Computed values

DFT-r2SCAN predicts that InNi5Zn4 in P4/mmm has a density of electronic states at εF of 0.55 per eV per atom. DFT-r2SCAN predicts that Cu2Mg2O3 in P222 (spin polarization neglected) has a density of 4.89 g/cm³ and a cohesive energy of 4.68 eV atom⁻¹. r2SCAN+rVV10 gives Pm-3n W(100) on Pbcn CaNb2O6(010) a shortest interatomic distance across the interface of 1.95 Å and an interface dipole potential step ΔV of 0.92 eV. r2SCAN+rVV10 gives C6H14Mo2N2O8S4Zn in P2_1 a density of 2.53 g/cm³. r2SCAN+U gives K3ZnNi2F9 in P4/mmm an effective hole mass parallel to the ab plane of 0.82 mₑ. DFT-r2SCAN predicts that In2MgZr2 in P4/mbm has an average Mg Bader charge of 1.41 e, an average Zr Bader charge of 1.14 e and an average In Bader charge of -1.84 e. DFT-r2SCAN predicts that CaSi in Pnma has a real part of the dielectric function at 633 nm of 16 and an imaginary relative permittivity (2nk) at 633 nm of 9.3. r2SCAN+rVV10 gives Au4GeSb3Sr2 in P-4m2 a strontium electric field gradient (Vzz) of 1.22 ×10²¹ V/m², a Sr quadrupolar asymmetry parameter ηQ of 0.39, a magnitude of e²qQ/h at the Sr site of 9.00 MHz, a highest nuclear quadrupole resonance frequency of strontium of 1.48 MHz, a germanium electric field gradient (Vzz) of -12.5 ×10²¹ V/m² and a Ge quadrupolar asymmetry parameter ηQ of 0.00. CHGNet 0.3.0 (machine-learned potential) predicts that AgAuCl6 in R-3 (ε_biax = -1% in the (0001) plane) has a minimum optical phonon frequency ω_min at the Γ point (imaginary modes negative) of -98.94 cm^-1. DFT-r2SCAN predicts that TiPd8Al2 in Immm has an interband ε2 averaged over 800–2500 nm of 35. r2SCAN with HSE06 band edges predicts that a lanthanum-for-calcium substitution (LaCa) in tricalcium aluminate (Ca3Al2O6) in I4/mmm (Wyckoff position 4e (0, 0, 0.18), at the chemical potential limit most favorable to the defect) has an E_f(q = +1, EF = E_VBM) of -2.70 eV and an E_f(q = -1, EF = E_VBM) of 4.85 eV. DFT-r2SCAN predicts that the Ba2O4Ta (103) surface in I4/mmm (O termination above O and Ba) has a WF of 3.11 eV. r2SCAN+rVV10 gives Bi24RuSb7S48 in P1 (remark: the magnetic order is undecided) a largest local moment of 0.55 μB, a volume magnetization μ0M of 0.01 T and an energy by which FM order is favored over the best competing order of 0.0 meV per magnetic atom. DFT-HSE06 predicts that S4SnTe in P2/m has a computed monolayer energy gap of 1.43 eV. DFT-PBEsol predicts that Sc6As2Se3S in C2 has an average volume per atom of 19.3 Å3/atom. DFT-r2SCAN predicts that AgAsS2 in C2/c has an arsenic electric field gradient (Vzz) of -18.0 ×10²¹ V/m², an As quadrupolar asymmetry parameter ηQ of 0.31, a magnitude of e²qQ/h at the As site of 136 MHz and a highest nuclear quadrupole resonance frequency of arsenic of 68.8 MHz.